{"compound": "AcS", "space_group": "Fm-3m", "method": "PBE", "unit cell volume (8 atoms) [Å³]": 225.9}
{"compound": "InPt2La2Ge3", "space_group": "Immm", "method": "PBEsol", "unit-cell volume [Å³]": 675.8, "number of formula units Z": 4}
{"compound": "Fe2Co3", "space_group": "I4/mmm", "method": "r2SCAN", "unit cell volume [Å³]": 113.0, "number of formula units Z": 2, "volume per atom [Å³]": 11.30}
{"compound": "Rb2MoCl4", "space_group": "I4/mmm", "method": "r2SCAN+rVV10", "unit-cell volume [Å³]": 870.0, "number of atoms in the cell": 28}
{"compound": "rock-salt InN", "space_group": "Fm-3m", "method": "LDA", "volume of the conventional unit cell (8 atoms) [Å³]": 97.18, "volume per atom [Å³]": 12.15}
{"compound": "CeTl3Cl7", "space_group": "Cm", "method": "r2SCAN+rVV10", "cell volume V (22 atoms) [Å³]": 648.1, "volume per atom [Å³]": 29.46}
{"compound": "ZrTiPt2Si2", "space_group": "P-4m2", "method": "PBEsol", "cell volume V [Å³]": 105.8, "number of atoms in the cell": 6}
{"compound": "GaIn3SeS3", "space_group": "Pm", "method": "PBE+D3(BJ)", "unit cell volume [Å³]": 206.2, "number of formula units Z": 1, "volume per atom [Å³]": 25.78}